DFT results

RhTaP in Pnma by the RPA on the rivals' mixture (on r2SCAN's orbitals) → energy above the mixture of competing phases (RPA) 23 meV atom⁻¹